DFT results

With DFT (PBE), we obtain for YFeNi3B (P6/mmm) a total magnetic moment of 0.00 μB/formula unit.
Calculations on Zr3Be2PbSi2Bi (P3m1) with r2SCAN meta-GGA yield a net magnetic moment per f.u. of 0.00 μ_B.
With HSE06 hybrid DFT, we obtain for MgCoO2 (R-3m) (remark: other calculations of this phase find no net moment) a net magnetic moment per f.u. of 3.0 μ_B.
Calculations on Tl3PaBr7 (Cm) with r²SCAN+rVV10 yield a total magnetic moment per formula unit of 1.00 μB.
With r2SCAN meta-GGA, we obtain for HfTi2Hg2C2 (R-3m) a magnetic moment of 0.00 μB per formula unit.
Calculations on Ba4Cu2Sc2O9 (Fmmm) with r2SCAN meta-GGA yield a total magnetic moment of 0.00 μB per formula unit.
With PW91, we obtain for Fe2ScIn3S8 (R-3m) (remark: another spin order may be lower) a net moment per formula unit of 8.00 μB.
With r²SCAN+rVV10, we obtain for Hf3SiO (Cmcm) a magnetic moment of 0.00 μB per formula unit.
With HSEsol, we obtain for CsKPbCl6 (F-43m) a net magnetic moment per f.u. of 0.00 μ_B.
Calculations on CsRuRh3GeAs2 (Cmmm) with r2SCAN meta-GGA yield a total spin moment per formula unit of 0.00 μB.
Calculations on YC2H (Cmcm) with r2SCAN meta-GGA yield a net magnetic moment of 0.00 μB per formula unit.
With r2SCAN meta-GGA, we obtain for HfTiSi3Se (Cmcm) a total spin moment per formula unit of 0.00 μB.